Calculations on a self-localized hole in SnCd2GeP4 in I-4 with r²SCAN (remark: no self-trapped carrier was found) yield a self-trapping energy of 0.00 eV.
With r²SCAN, we obtain for a self-localized hole in ilmenite-type magnesium metastannate a self-trapping energy of 0.67 eV, an Et − Ev of 1.81 eV and a strain energy of the distorted lattice of 1.14 eV.
Calculations on a self-localized electron in CdCu2GeSe2S2 in C2 with r²SCAN (remark: no self-trapped carrier was found) yield a self-trapping energy of 0.00 eV.
With r²SCAN, we obtain for a self-localized electron in calcium metavanadate in C2/m a self-trapping energy of 0.58 eV, a trap level below the conduction band edge of 1.39 eV, a strain energy of the distorted lattice of 0.81 eV and a hopping barrier of 0.16 eV.
Calculations on a self-localized hole in La4Si2O7Se3 in I4_1/amd with r²SCAN yield a self-trapping energy of 0.52 eV, an Et − Ev of 1.26 eV and a strain energy of the distorted lattice of 0.74 eV.
Calculations on a self-localized hole in W3ZrFr2O12 in C2 with r²SCAN yield a self-trapping energy of 0.79 eV, an Et − Ev of 2.52 eV, a strain energy of the distorted lattice of 1.73 eV and a hopping barrier of 0.47 eV.
With r²SCAN, we obtain for a self-localized hole in CdMg2O3 in P-3m1 a self-trapping energy of 0.39 eV, an Et − Ev of 1.25 eV, a strain energy of the distorted lattice of 0.86 eV and a hopping barrier of 0.16 eV.
With r²SCAN, we obtain for a self-localized hole in β-barium pentafluoroaluminate a self-trapping energy of 1.93 eV, an Et − Ev of 4.66 eV and a strain energy of the distorted lattice of 2.73 eV.
Calculations on a self-localized hole in Hg2As3Br in C2/c with r²SCAN+rVV10 (remark: no self-trapped carrier was found) yield a self-trapping energy of 0.00 eV.
Calculations on a self-localized electron in holmium tantalate in C2/c with r²SCAN yield a self-trapping energy of 0.63 eV, a trap level below the conduction band edge of 1.62 eV, a strain energy of the distorted lattice of 0.99 eV and a hopping barrier of 0.16 eV.
Calculations on a self-trapped electron in Bi6WO12 in R-3 with r²SCAN+rVV10 yield a self-trapping energy of 0.23 eV, a trap level below the conduction band edge of 0.80 eV and a strain energy of the distorted lattice of 0.57 eV.
Calculations on a self-localized hole in MgCu2SiSe3S in Cm with r²SCAN (remark: no self-trapped carrier was found) yield a self-trapping energy of 0.00 eV.